inverse spinel NiFe2O4 in Imma, No. 74 | Meep, on r2SCAN+U with the gap of HSE06 | wire-grid extinction ratio at 248 nm: 30.1 dB | wire-grid transmittance at 248 nm: 46 %
Ca3Bi2Sc3Se4 in P-3m1, No. 164, gap: HSE06, wavelength: 248, period: 100, width: 30, height: 150 | Meep, on r2SCAN | wire-grid extinction ratio at 248 nm: 32.7 dB | wire-grid transmittance at 248 nm: 44 %